DFT results

r2SCAN gives barium dioxide [Pnma] a lattice vibrational free energy at 50 K of 47 meV per atom, a lattice vibrational free energy at 100 K of 44 meV per atom, a lattice vibrational free energy at 200 K of 27 meV per atom, a lattice vibrational free energy at 298 K of 1 meV per atom, a lattice vibrational free energy at 600 K of -120 meV per atom and a lattice vibrational free energy at 1000 K of -337 meV per atom.
r2SCAN predicts that ordered W0.875Mo0.125 [R-3m] has a lattice vibrational free energy at 50 K of 31 meV per atom, a lattice vibrational free energy at 100 K of 28 meV per atom, a lattice vibrational free energy at 200 K of 11 meV per atom, a lattice vibrational free energy at 298 K of -17 meV per atom, a lattice vibrational free energy at 600 K of -145 meV per atom and a lattice vibrational free energy at 1000 K of -375 meV per atom.
r2SCAN predicts that Au2CaGe2 [I4/mmm] has a lattice vibrational free energy at 50 K of 19 meV per atom, a lattice vibrational free energy at 100 K of 10 meV per atom, a lattice vibrational free energy at 200 K of -20 meV per atom, a lattice vibrational free energy at 298 K of -63 meV per atom, a lattice vibrational free energy at 600 K of -236 meV per atom and a lattice vibrational free energy at 1000 K of -526 meV per atom.
r2SCAN predicts that CrMnAs [P4/nmm] has a lattice vibrational free energy at 50 K of 29 meV per atom, a lattice vibrational free energy at 100 K of 26 meV per atom, a lattice vibrational free energy at 200 K of 6 meV per atom, a lattice vibrational free energy at 298 K of -24 meV per atom, a lattice vibrational free energy at 600 K of -160 meV per atom and a lattice vibrational free energy at 1000 K of -400 meV per atom.
r2SCAN predicts that BaSrGe [Pnma] has a lattice vibrational free energy at 50 K of 15 meV per atom, a lattice vibrational free energy at 100 K of 7 meV per atom, a lattice vibrational free energy at 200 K of -26 meV per atom, a lattice vibrational free energy at 298 K of -70 meV per atom, a lattice vibrational free energy at 600 K of -251 meV per atom and a lattice vibrational free energy at 1000 K of -550 meV per atom.
r2SCAN gives stannite copper manganese tin sulfide a lattice vibrational free energy at 50 K of 35 meV per atom, a lattice vibrational free energy at 100 K of 31 meV per atom, a lattice vibrational free energy at 200 K of 13 meV per atom, a lattice vibrational free energy at 298 K of -16 meV per atom, a lattice vibrational free energy at 600 K of -145 meV per atom and a lattice vibrational free energy at 1000 K of -376 meV per atom.
r2SCAN gives NH4LiBeF4 [Pna21] a lattice vibrational free energy at 50 K of 167 meV per atom, a lattice vibrational free energy at 100 K of 166 meV per atom, a lattice vibrational free energy at 200 K of 158 meV per atom, a lattice vibrational free energy at 298 K of 145 meV per atom, a lattice vibrational free energy at 600 K of 77 meV per atom and a lattice vibrational free energy at 1000 K of -57 meV per atom.
r²SCAN+U gives SrMo2O2(P2O7)2 [P21/c] a lattice vibrational free energy at 50 K of 92 meV per atom, a lattice vibrational free energy at 100 K of 91 meV per atom, a lattice vibrational free energy at 200 K of 83 meV per atom, a lattice vibrational free energy at 298 K of 68 meV per atom, a lattice vibrational free energy at 600 K of -6 meV per atom and a lattice vibrational free energy at 1000 K of -157 meV per atom.
r2SCAN predicts that PdYbH3 [Pm-3m] has a lattice vibrational free energy at 50 K of 97 meV per atom, a lattice vibrational free energy at 100 K of 94 meV per atom, a lattice vibrational free energy at 200 K of 82 meV per atom, a lattice vibrational free energy at 298 K of 64 meV per atom, a lattice vibrational free energy at 600 K of -21 meV per atom and a lattice vibrational free energy at 1000 K of -184 meV per atom.
r2SCAN predicts that Cr3Ag2SbS8 [R-3m] has a lattice vibrational free energy at 50 K of 41 meV per atom, a lattice vibrational free energy at 100 K of 38 meV per atom, a lattice vibrational free energy at 200 K of 24 meV per atom, a lattice vibrational free energy at 298 K of -1 meV per atom, a lattice vibrational free energy at 600 K of -116 meV per atom and a lattice vibrational free energy at 1000 K of -328 meV per atom.
r2SCAN predicts that Pd2LaSi2 [I4/mmm] has a lattice vibrational free energy at 50 K of 32 meV per atom, a lattice vibrational free energy at 100 K of 28 meV per atom, a lattice vibrational free energy at 200 K of 8 meV per atom, a lattice vibrational free energy at 298 K of -22 meV per atom, a lattice vibrational free energy at 600 K of -157 meV per atom and a lattice vibrational free energy at 1000 K of -395 meV per atom.
r2SCAN gives Ni9Mg2La [R-3m] a lattice vibrational free energy at 50 K of 34 meV per atom, a lattice vibrational free energy at 100 K of 31 meV per atom, a lattice vibrational free energy at 200 K of 15 meV per atom, a lattice vibrational free energy at 298 K of -11 meV per atom, a lattice vibrational free energy at 600 K of -136 meV per atom and a lattice vibrational free energy at 1000 K of -359 meV per atom.
r2SCAN gives PdAs2 [C2/c] a lattice vibrational free energy at 50 K of 33 meV per atom, a lattice vibrational free energy at 100 K of 29 meV per atom, a lattice vibrational free energy at 200 K of 12 meV per atom, a lattice vibrational free energy at 298 K of -17 meV per atom, a lattice vibrational free energy at 600 K of -147 meV per atom and a lattice vibrational free energy at 1000 K of -378 meV per atom.
r2SCAN predicts that L21 TiRu2Ge has a lattice vibrational free energy at 50 K of 39 meV per atom, a lattice vibrational free energy at 100 K of 37 meV per atom, a lattice vibrational free energy at 200 K of 24 meV per atom, a lattice vibrational free energy at 298 K of 1 meV per atom, a lattice vibrational free energy at 600 K of -112 meV per atom and a lattice vibrational free energy at 1000 K of -321 meV per atom.
r2SCAN predicts that double perovskite barium indium tantalate has a lattice vibrational free energy at 50 K of 53 meV per atom, a lattice vibrational free energy at 100 K of 51 meV per atom, a lattice vibrational free energy at 200 K of 38 meV per atom, a lattice vibrational free energy at 298 K of 16 meV per atom, a lattice vibrational free energy at 600 K of -89 meV per atom and a lattice vibrational free energy at 1000 K of -285 meV per atom.
r2SCAN predicts that Ba2CuO2F2 [I4/mmm] has a lattice vibrational free energy at 50 K of 39 meV per atom, a lattice vibrational free energy at 100 K of 36 meV per atom, a lattice vibrational free energy at 200 K of 20 meV per atom, a lattice vibrational free energy at 298 K of -5 meV per atom, a lattice vibrational free energy at 600 K of -126 meV per atom and a lattice vibrational free energy at 1000 K of -345 meV per atom.